Q: What does r2SCAN meta-GGA give for KCr2O4 (P21/m, monoclinic)?
A: The unit cell volume is 184.9 Å³ and the number of formula units Z is 2.